Computed values

Task: estimate the r²SCAN+rVV10 result for hexagonal RbK₂Bi in P6₃/mmc.
Answer: volume of the unit cell 373.3 Å³, number of formula units Z 2 and volume per atom 46.66 Å³

Task: estimate the optB88-vdW result for rock-salt NbC in Fm3̄m.
Answer: conventional cell volume 91.60 Å³, number of atoms in the cell 8 and volume per atom 11.45 Å³

Task: estimate the r2SCAN result for orthorhombic Yb₂Ga in Pnma.
Answer: conventional cell volume 310.9 Å³, number of formula units Z 4 and volume per atom 25.91 Å³

Q: What does r²SCAN+SOC give for orthorhombic NbZrW in Imma?
A: The cell volume (Z = 4) is 231.5 Å³.

Task: estimate the r2SCAN result for tetragonal MgHf₂CoIr₂Al₂ in P4̄m2.
Answer: cell volume V (8 atoms) 125.2 Å³

Q: What does r²SCAN+rVV10 give for monoclinic FeBiSbF₈ in Cm?
A: The unit cell volume is 312.7 Å³ and the number of formula units Z is 2.

Task: estimate the PBEsol result for rhombohedral CdHgS₂ in R3̄m.
Answer: cell volume V (hexagonal axes) 311.0 Å³ and number of atoms in the cell 12

Task: estimate the PBE result for trigonal TaSi₅C₅Sn in P3.
Answer: volume of the unit cell (Z = 1) 149.2 Å³

Q: What does MACE-MPA-0 (machine-learned potential) give for B8 BaO?
A: The unit cell volume is 86.53 Å³ and the number of formula units Z is 2.

Task: estimate the r²SCAN+rVV10 result for triclinic C₁₆H₁₅FO₄ in P1̄.
Answer: unit cell volume (72 atoms) 636.5 Å³

Q: What does MACE-MPA-0+D3(BJ) (machine-learned potential) give for SiIBr2 in C2/m?
A: The conventional cell volume (Z = 4) is 595.3 Å³.

Q: What does BEEF-vdW give for orthorhombic La₄Pt₂Cu₅Ag in Fmm2?
A: The cell volume (48 atoms) is 1082 Å³.

Task: estimate the HSE06 result for β-GaAlO₃.
Answer: volume of the conventional unit cell (20 atoms) 196.8 Å³ and volume per atom 9.840 Å³

Q: What does r2SCAN give for rhombohedral Ba₄O₃ in R3̄m?
A: The conventional cell volume (hexagonal axes) is 549.4 Å³, the number of atoms in the cell is 21 and the volume per atom is 26.16 Å³.

Q: What does r2SCAN give for hexagonal LuMnO₃ in P6₃cm?
A: The unit-cell volume (30 atoms) is 358.5 Å³.

Q: What does r²SCAN+rVV10 give for monoclinic TlBiS₂ in C2/c?
A: The cell volume (Z = 4) is 438.9 Å³.

Task: estimate the r²SCAN+rVV10 result for triclinic C₁₈H₁₄O₂Se₂ in P1̄.
Answer: conventional cell volume 378.5 Å³, number of atoms in the cell 36 and volume per atom 10.51 Å³

Q: What does r²SCAN+U give for orthorhombic CaTiO₃?
A: The unit-cell volume is 223.4 Å³, the number of formula units Z is 4 and the volume per atom is 11.17 Å³.

Q: What does PBEsol give for trigonal Ta₃ZrW₂C₃ in P3m1?
A: The volume of the conventional unit cell (Z = 1) is 122.0 Å³.

Task: estimate the PBE result for Mo in Im-3m.
Answer: unit cell volume 31.80 Å³, number of atoms in the cell 2 and volume per atom 15.90 Å³

Task: estimate the MACE-MPA-0 (machine-learned potential) result for trigonal InGa₅P₂Sb₄ in P3m1.
Answer: unit cell volume (Z = 1) 333.9 Å³ and volume per atom 27.82 Å³

Task: estimate the r2SCAN result for alpha-quartz SiO₂ in P3₁21.
Answer: cell volume V (9 atoms) 113.6 Å³

Task: estimate the r2SCAN result for trigonal Ni₃Cu₂Al₄Ge₂ in P3̄m1.
Answer: volume of the conventional unit cell 146.5 Å³ and number of formula units Z 1

Task: estimate the revPBE result for monoclinic Zn₂PbSb in Pm.
Answer: cell volume V (4 atoms) 95.80 Å³

Task: estimate the PET-OMat-S+D3(BJ) (machine-learned potential) result for triclinic Na₃Cu₃P₂Se₂S₆ in P1.
Answer: conventional cell volume (Z = 1) 321.1 Å³

Task: estimate the WC result for tetragonal CsAgPo in P4/nmm.
Answer: volume of the conventional unit cell (6 atoms) 218.7 Å³ and volume per atom 36.46 Å³

Task: estimate the Hartree-Fock result for Ga5N2As3 in Imm2.
Answer: unit cell volume 359.3 Å³ and number of atoms in the cell 20

Q: What does HSE06 give for rutile-type ZrO₂?
A: The cell volume is 76.51 Å³ and the number of atoms in the cell is 6.

Task: estimate the PBE+D3(BJ) result for hexagonal WO₂ in P6₃/mmc.
Answer: unit cell volume (Z = 2) 69.18 Å³

Q: What does PET-OMat-S (machine-learned potential) give for GaSbO4 in C2/m?
A: The cell volume V (24 atoms) is 310.7 Å³.

Task: estimate the r2SCAN result for cubic ZrPtCuIn in F4̄3m.
Answer: cell volume (16 atoms) 275.7 Å³

Q: What does PET-MAD-S 1.6 (machine-learned potential) give for Y2Pt2Sn3 in P-1?
A: The volume of the conventional unit cell is 156.7 Å³ and the number of formula units Z is 1.